Computed values

- CH₄N₂Se (Pnma, No. 62): mBJ calculated band gap 4.33 eV
- PtP2O6F2 (P-3), holes: r²SCAN with spin–orbit coupling (remark: The holes are so heavy that they may hop rather than move in bands, which the calculation assumes) Seebeck coefficient at 900 K (doping 1e+18 per cm³) 882 μV/K, Seebeck coefficient at 900 K (doping 1e+19 per cm³) 684 μV/K, Seebeck coefficient at 900 K (doping 1e+20 per cm³) 485 μV/K, Seebeck coefficient at 900 K (doping 1e+21 per cm³) 284 μV/K
- C₁₄H₁₆Cl₂N₂O₆ (P1̄, No. 2), +2.4% biaxial strain in the (100) plane: HSE06+D3(BJ) calculated smallest direct gap 2.451 eV
- tungstia (WO₃) (P2₁/c, No. 14), S(O) defect, site 4e at 0.25 0.18 0.49: r²SCAN with HSE06 band edges (remark: further charges may be stable) zero phonon line (hole capture at charge 0) 1.94 eV, relaxation energy (hole capture at charge 0) 0.95 eV, mean phonon energy (hole capture at charge 0) 60 meV, lower bound on the Huang Rhys factor (hole capture at charge 0) 15.8, classical barrier to nonradiative capture (hole capture at charge 0) 0.26 eV, emission peak if radiative (hole capture at charge 0) 0.99 eV
- CuIr₂Sc₃ (Cmmm, No. 65), Heᵢ⁰ defect, 24-atom cell, from the pure elements: vdW-DF2 (remark: doubtful: it includes the strain energy of another functional's geometry) formation energy 2.83 eV
- Rb₂NaKSe₂ (P4mm, No. 99): HSE06 onset of strong absorption (10 per μm) 3.464 eV, reflectance at 589 nm 11.71 %, refractive index at 589 nm 2.040, extinction coefficient at 589 nm 0.000, refractive index at 193 nm 1.459, extinction coefficient at 193 nm 0.961
- BeAgKCl₄ (P2₁/m, No. 11): r²SCAN+rVV10 hole mass (along b) 9.0 m_e, hole mass (along [101]) 16 m_e, hole mass (at 17° from [10−1]) 42 m_e
- TiK₃Br₆ (P2₁/c, No. 14): r²SCAN+U+rVV10 site moments (Ti) 0.89 μB
- stibioclaudetite (SbAsO₃) (P2₁/c, No. 14), Sbᵢ defect: r²SCAN+rVV10 with HSE06 band edges transition level above valence band (+3/+1) 1.85 eV, transition level below conduction band (+3/+1) 2.65 eV, transition level above valence band (-1/-3) 3.96 eV, transition level below conduction band (-1/-3) 0.54 eV
- Ga₂SiTe (I4̄2d, No. 122): r²SCAN+rVV10 volume 25.5 Å³/atom
- RhO2 on 6H-SiC(0001): r2SCAN interface energy -4.40 J/m²
- NpPa₃Li₄Se₈ (R3̄m, No. 166), 237Np Mössbauer effect: r2SCAN isomer shift against NpAl2 (Np) 20 mm/s
- Al₁₂Pd₇ (Cm, No. 8): r2SCAN density 5.69 g/cm³, energy above competing phases 38 meV/atom, cohesive energy 4.49 eV/atom, states at Fermi level 0.25 per eV per atom
- Np₃LaCs₂O₁₂ (C2/m, No. 12): r²SCAN+U electrons per atom (filled shells, Cs 5p) 6.0, band centre from the valence band top (filled shells, Cs 5p) -6.73 eV, electrons per atom (filled shells, La 5d) 1.0, band centre from the valence band top (filled shells, La 5d) -2.79 eV, electrons per atom (filled shells, La 4f) 0.2, band centre from the valence band top (filled shells, La 4f) -1.71 eV
- Rb2TlNp2O7 (P-1): r²SCAN+U calculated band gap 1.70 eV
- AlInZnSe₄ (I4̄, No. 82): r²SCAN+rVV10 and r²SCAN electron Frohlich coupling 0.522, electron polaron binding 15 meV, electron polaron mass 0.20 m_e, hole Frohlich coupling 1.01, hole polaron binding 29 meV